Simulation summary

GGA-PBEsol gives InW in Pm-3m a mean density of states in a window of roughly ±0.4 eV centred on E_F of 0.896 states/eV per atom, a frequency of the highest optical mode at Γ in the computed cell of 196.7 cm-1 and an enthalpy of mixing ΔH_mix with respect to pure Im-3m tungsten and Im-3m indium of 906.4 meV atom⁻¹.